Simulation summary

crystal & space group & method & remark & result \\
\hline
scandium tungsten fluoride ScWF$_6$ & R-3 & r2SCAN+U & - & total magnetic moment 0.00 μB per formula unit \\
BeF$_5$Ge$_3$N$_3$ & P-31m & vdW-DF-cx & - & net magnetic moment 0.00 μB/formula unit \\
Cs2HgTiO4 & P21/m & r2SCAN+U & - & total magnetic moment 0.00 μB per formula unit \\
intermetallic SmNiGa$_4$ & Cmcm & PBEsol & 4f moments left out & magnetic moment 0.00 μB/formula unit \\